{"formula": "orthorhombic BaCaGeBi", "sg": "Pmmm, orthorhombic", "xc": "GGA-PBEsol", "unit-cell volume [Å³]": 120.6, "number of formula units Z": 1}